Computed values

When MoNbS$_8$Ta$_2$ (No. 25) is calculated with r2SCAN+rVV10, the E$_{hull}$ is 9 meV atom⁻¹, the cohesive energy E$_c$ is 5.66 eV/atom, the density of states at the Fermi energy is 0.22 per eV per atom, the unenhanced Sommerfeld coefficient γ is 6.2 mJ/(mol K²), the density is 5.77 g/cm3 and the heat of formation with spin-orbit effects included is -1.148 eV/atom. When La$_4$O$_8$Si (No. 62) is calculated with r2SCAN meta-GGA, the phonon entropy S$_{ph}$(50 K) is 23 J/(mol K), the phonon entropy S$_{ph}$(100 K) is 82 J/(mol K), the phonon entropy S$_{ph}$(200 K) is 198 J/(mol K), the phonon entropy S$_{ph}$(298 K) is 292 J/(mol K), the phonon entropy S$_{ph}$(600 K) is 490 J/(mol K) and the phonon entropy S$_{ph}$(1000 K) is 649 J/(mol K). We ran r2SCAN+rVV10 on Bi$_2$OSr$_4$ (No. 107) and found that its phonon entropy S$_{ph}$(50 K) is 54.6 J/(mol K), its phonon entropy S$_{ph}$(100 K) is 133.7 J/(mol K), its phonon entropy S$_{ph}$(200 K) is 237.3 J/(mol K), its phonon entropy S$_{ph}$(298 K) is 303.1 J/(mol K), its phonon entropy S$_{ph}$(600 K) is 422.8 J/(mol K) and its phonon entropy S$_{ph}$(1000 K) is 511.0 J/(mol K). We ran PBEsol+DMFT on Ba$_2$CuNi$_3$P$_8$ (No. 115) (-3.6% uniaxial strain along [110]) and found that its coefficient of the T-linear term in the electronic heat capacity is 14.80 mJ/(mol K²).